Computed values

| Compound | Space group | Theory | Result |
|---|---|---|---|
| monoclinic Sc₂YGaN₄ (scandium yttrium gallium nitride) | C2/m | r²SCAN | cell volume V 189.1 Å³; number of formula units Z 2 |
| hexagonal CoSe (cobalt selenide) | P6₃/mmc | LDA | cell volume V (Z = 2) 54.16 Å³ |
| tetragonal Rb₂NaAsBr₂Cl₄ | I4/mmm | r2SCAN+rVV10 | cell volume V 578.7 Å³; number of atoms in the cell 20; volume per atom 28.93 Å³ |
| ZnHg3Te4 | P-43m | HSE06 | cell volume V (8 atoms) 268.7 Å³; volume per atom 33.59 Å³ |
| Ti3RhZn2 | P4mm | HSE06 | cell volume V 91.53 Å³; number of formula units Z 1 |
| C14 Laves phase Mg₂Cu₃Si | - | r²SCAN | cell volume V (12 atoms) 167.6 Å³ |
| monoclinic SiGe | C2/c | PBEsol | cell volume V 343.0 Å³; number of formula units Z 8 |
| Ba4O3F | Pm-3m | r2SCAN-L | cell volume V (Z = 1) 167.9 Å³ |
| tetragonal K₃Fe₂F₈ (potassium iron fluoride) | I4/mmm | r²SCAN | cell volume V 456.6 Å³; number of atoms in the cell 26 |
| orthorhombic CaCl₂ | Pnnm | PET-OMAD-S (machine-learned potential) | cell volume V 166.0 Å³; number of formula units Z 2; volume per atom 27.66 Å³ |
| orthorhombic CrFe₂CoP₂ (chromium iron cobalt phosphide) | Pmc2₁ | r²SCAN | cell volume V 136.2 Å³; number of formula units Z 2; volume per atom 11.35 Å³ |
| A15 V₃Ga | - | PBE | cell volume V 110.5 Å³; number of formula units Z 2; volume per atom 13.81 Å³ |
| cubic Ba₂LaVO₆ (barium lanthanum vanadium oxide) | Fm-3m | r²SCAN | cell volume V (40 atoms) 608.4 Å³ |
| cubic KLaZr₂O₆ (potassium lanthanum zirconium oxide) | Fm-3m | PBE | cell volume V (40 atoms) 577.4 Å³ |
| trigonal PbThI₆ (lead thorium iodide) | P-31c | r²SCAN | cell volume V 741.8 Å³; number of atoms in the cell 16; volume per atom 46.36 Å³ |
| orthorhombic Mg-Zn-Ga compound MgZn₆Ga | Pmm2 | r²SCAN | cell volume V (Z = 1) 128.2 Å³; volume per atom 16.03 Å³ |
| orthorhombic Ni₅HfO₄(BO₃)₂ | Pbam | r2SCAN+U | cell volume V (36 atoms) 355.7 Å³; volume per atom 9.880 Å³ |
| tetragonal CaPb₂S₃ (calcium lead sulfide) | I4/mmm | PBEsol | cell volume V (12 atoms) 297.2 Å³; volume per atom 24.76 Å³ |
| Li3In2(PO4)3 | P21/c | r²SCAN | cell volume V 936.0 Å³; number of formula units Z 4 |
| hexagonal Hf₆NiGe₂ (hafnium nickel germanide) | P-62m | r2SCAN+SOC | cell volume V 170.0 Å³; number of atoms in the cell 9 |
| hexagonal K₅AuPSb | P6₃mc | PET-MAD-S 1.6+D3(BJ) (machine-learned potential) | cell volume V (16 atoms) 558.5 Å³ |
| tetragonal Cs₂TlMn₂Cl₇ (cesium thallium manganese chloride) | I4/mmm | r2SCAN+U+rVV10 | cell volume V (Z = 2) 680.4 Å³ |
| NaCl-type InP | - | GFN1-xTB (tight binding) | cell volume V 160.5 Å³; number of formula units Z 4; volume per atom 20.07 Å³ |
| tetragonal Na₂K₂H₃Cl | I4/mmm | RPBE | cell volume V (Z = 2) 392.3 Å³ |
| monoclinic Ba-Tl-Pb compound Ba₃Tl₄Pb₇ | C2/m | r²SCAN | cell volume V 966.0 Å³; number of atoms in the cell 28 |
| hexagonal Be₃Al₂C₃ (beryllium aluminum carbide) | P6₃mc | PBE | cell volume V 142.9 Å³; number of formula units Z 2; volume per atom 8.930 Å³ |
| rock-salt ScN | Fm-3m | PBE | cell volume V 91.50 Å³; number of formula units Z 4; volume per atom 11.44 Å³ |
| hexagonal Au₅Sb (gold antimonide) | P-62m | r²SCAN | cell volume V (6 atoms) 112.6 Å³ |
| rhombohedral Pt-Ag-Cu compound PtAg₂Cu₄ | R3m | EAM (force field) | cell volume V (hexagonal axes) 290.9 Å³; number of formula units Z 3; volume per atom 13.85 Å³ |
| hexagonal Ag-Au-In compound AgAuIn₄ | P-6m2 | r²SCAN | cell volume V 137.4 Å³; number of atoms in the cell 6 |
| cubic CsNa₄Cu₃F₁₂ (cesium sodium copper fluoride) | Im-3 | r²SCAN | cell volume V (40 atoms) 541.2 Å³; volume per atom 13.53 Å³ |
| orthorhombic Cd₃Hg₃SeTe₅ | Pmm2 | PBEsol | cell volume V 399.9 Å³; number of formula units Z 1; volume per atom 33.33 Å³ |